Formula; Space group; System; Method; Remark; Largest ratio of power factor to scattering time at room temperature [×10¹⁰ W/(m K² s)]; Largest ratio of power factor to scattering time at 600 K [×10¹⁰ W/(m K² s)]; Largest ratio of power factor to scattering time at 900 K [×10¹⁰ W/(m K² s)]
HgP2; Pna21; holes; HSE06 + SOC; -; 17; 50; 76
CaTiN₂; Pmmn; hole carriers; r2SCAN + SOC; The undoped crystal's own electrons and holes change the coefficient by 10 μV/K or more up to 10¹⁸ per cm³ at 900 K, and the second set's often at heavier doping and lower temperature too. Those values hang on the gap, and on giving electrons and holes the same relaxation time. r2SCAN usually makes a gap too narrow. HSE06 gives these bands a gap of 1.84 eV; 9.4; 27; 57